Simulation summary

[LDA] MgZn2Hg2Te5 (Imm2): unit cell volume = 619.6 Å³, number of formula units Z = 2
[r²SCAN] Ra2PuO2(PO4)2 (No. 12): volume of the conventional unit cell (30 atoms) = 493.8 Å³
[r²SCAN+rVV10] Cu3NiTe4 (No. 215): volume of the conventional unit cell (Z = 1) = 184.9 Å³
[MACE-MPA-0 (machine-learned potential)] Cs4BaNa7 (No. 164): unit cell volume = 749.1 Å³, number of atoms in the cell = 12